First-principles data

Formula, Space group, Theory, Result
cubic yttrium monosilicide, Fm-3m, SevenNet-0 (machine-learned potential), unit cell volume (8 atoms) 198.4 Å³
tetragonal Hf3ZrO8, I-42m, MACE-MPA-0 (machine-learned potential), unit-cell volume (24 atoms) 273.7 Å³; volume per atom 11.41 Å³
In3BO3, P63/m, DFT-LDA, volume of the unit cell (Z = 2) 216.8 Å³
orthorhombic AlB2N3, Cmc2_1, PET-MAD-S 1.6 (machine-learned potential), unit-cell volume 173.5 Å³; number of formula units Z 4
Cs2SnSiO4, P-3m1, PW91, volume of the conventional unit cell (8 atoms) 137.6 Å³
monoclinic MgAg2GeSSe3, Cm, DFT (r2SCAN), volume of the conventional unit cell (Z = 2) 399.1 Å³
wurtzite InSb, P63mc, DFT (PBEsol), unit-cell volume 138.5 Å³; number of formula units Z 2
trigonal Er2H2I3Cl, P3m1, r2SCAN+rVV10, unit-cell volume (Z = 1) 192.2 Å³
orthorhombic tin telluride, Pnma, r2SCAN+rVV10, volume of the unit cell 259.0 Å³; number of formula units Z 4
cubic FrSrF3, Pm-3m, PET-MAD-S 1.6 (machine-learned potential), conventional cell volume 111.5 Å³; number of formula units Z 1
cubic Zr2Co21C6, Fm-3m, DFT (PBE), unit cell volume 1143 Å³; number of atoms in the cell 116
Ca4RhAu, C2/c, DFT (r2SCAN), unit cell volume 679.2 Å³; number of atoms in the cell 24; volume per atom 28.30 Å³